PBEsol+DMFT gives Ti2GaN (R-3m, #166) (at p = 5 GPa) a linear specific heat coefficient γ of 4.696 mJ/(mol K²).

PBEsol+DMFT predicts that IrNi4 (Immm, #71) has a linear specific heat coefficient γ of 34.195 mJ/(mol K²).

PBEsol+DMFT gives PdNi4Cu4 (100) (I4/mmm, #139) (film thickness 7.6 Å) a linear specific heat coefficient γ of 85.455 mJ/(mol K²).

PBEsol+DMFT predicts that NiPtAl2O8 (Pmmm, #47) has a linear specific heat coefficient γ of 14.06 mJ/(mol K²).

PBEsol+DMFT predicts that Sc2TiGa (P4/mmm, #123) has a linear specific heat coefficient γ of 11.064 mJ/(mol K²).

PBEsol+DMFT gives TaTi2SiC4 (P3m1, #156) (biaxially strained by -4.5% in the (10-10) plane) a linear specific heat coefficient γ of 5.384 mJ/(mol K²).

PBEsol+DMFT gives Sn3VS7Te (P3m1, #156) a linear specific heat coefficient γ of 65.45 mJ/(mol K²).

PBEsol+DMFT predicts that FeZn2 (Pnma, #62) has a linear specific heat coefficient γ of 40.17 mJ/(mol K²).

PBEsol+DMFT gives TaNbSn (I4mm, #107) a linear specific heat coefficient γ of 3.597 mJ/(mol K²).

PBEsol+DMFT gives MoPd (Pmma, #51) a linear specific heat coefficient γ of 4.686 mJ/(mol K²).

PBEsol+DMFT predicts that InVSe2 (P-6m2, #187) has a linear specific heat coefficient γ of 5.884 mJ/(mol K²).

PBEsol+DMFT gives TiAg2Al (Fm-3m, #225) a linear specific heat coefficient γ of 6.048 mJ/(mol K²).

PBEsol+DMFT gives Mo2V2STe7 (P3m1, #156) a linear specific heat coefficient γ of 47.64 mJ/(mol K²).

PBEsol+DMFT gives Sc2Rh6B (Fm-3m, #225) a linear specific heat coefficient γ of 15.858 mJ/(mol K²).

PBEsol+DMFT predicts that Co2Ru2NiAg (Amm2, #38) has a linear specific heat coefficient γ of 49.260 mJ/(mol K²).

PBEsol+DMFT gives CaCo2Si2 (100) (I4/mmm, #139) (film thickness 9.6 Å) a linear specific heat coefficient γ of 11.585 mJ/(mol K²).

PBEsol+DMFT gives Co4Ga3Al (110) (P4/mmm, #123) (film thickness 4.0 Å) a linear specific heat coefficient γ of 91.20 mJ/(mol K²).

PBEsol+DMFT predicts that MoAlGe (Fmm2, #42) has a linear specific heat coefficient γ of 5.604 mJ/(mol K²).

PBEsol+DMFT predicts that Zr2Co2Zn (C2/m) has a linear specific heat coefficient γ of 12.830 mJ/(mol K²).

PBEsol+DMFT gives Ti3C2O (C2/m, #12) a linear specific heat coefficient γ of 5.808 mJ/(mol K²).

PBEsol+DMFT gives Zr2TiCu (P4/mmm, #123) a linear specific heat coefficient γ of 7.248 mJ/(mol K²).

PBEsol+DMFT predicts that MoPt2 (Immm) (at 12 GPa) has a linear specific heat coefficient γ of 4.437 mJ/(mol K²).

PBEsol+DMFT predicts that ZrTa2MoSiGe (C2, #5) has a linear specific heat coefficient γ of 8.952 mJ/(mol K²).

PBEsol+DMFT gives CoAlGe (P4/nmm, #129) a linear specific heat coefficient γ of 5.232 mJ/(mol K²).

PBEsol+DMFT gives Co4Ga (I4/m, #87) (biaxially strained by -1.2% in the (001) plane) a linear specific heat coefficient γ of 49.850 mJ/(mol K²).

PBEsol+DMFT predicts that TaFe2B (Cmcm, #63) has a linear specific heat coefficient γ of 32.920 mJ/(mol K²).

PBEsol+DMFT gives WCo5 (Cmmm) (-1.2% biaxial strain in the (001) plane) a linear specific heat coefficient γ of 33.102 mJ/(mol K²).

PBEsol+DMFT gives ZrNbAlC (P-6m2, #187) a linear specific heat coefficient γ of 3.688 mJ/(mol K²).

PBEsol+DMFT gives IrCoSi2 (Pmn21, #31) a linear specific heat coefficient γ of 4.024 mJ/(mol K²).

PBEsol+DMFT gives Ti3VAl2N2 (P3m1, #156) a linear specific heat coefficient γ of 13.968 mJ/(mol K²).

PBEsol+DMFT predicts that Cr2Ru (Fd-3m) (at 4.5 GPa) has a linear specific heat coefficient γ of 6.198 mJ/(mol K²).

PBEsol+DMFT gives NbAl2 (Cmmm) a linear specific heat coefficient γ of 3.471 mJ/(mol K²).